According to MACE-MPA-0 (machine-learned potential), Sr<sub>2</sub>PdPtSb<sub>2</sub> in #7 (constrained to the Sr<sub>2</sub>PdPtAs<sub>2</sub> lattice) has a lowest optical phonon at the zone centre (negative if imaginary) of 38.14 cm⁻¹. According to r²SCAN, Ho<sub>3</sub>Co<sub>11</sub>B<sub>4</sub> in #191 has a density of 9.37 g/cm³, an energy above competing phases of 33 meV/atom and a states at Fermi level of 0.65 per eV per atom. According to r²SCAN, TiFe<sub>4</sub>Zn in #216 has a volume of 12.9 Å³/atom. According to r²SCAN, amorphous Mo<sub>72</sub>Ti<sub>16</sub>Y<sub>12</sub> (remark: a learned potential made the glass; some cells are partly ordered) has a harmonic heat capacity (500 K) of 0.280 J/(g K) and a harmonic heat capacity (600 K) of 0.281 J/(g K).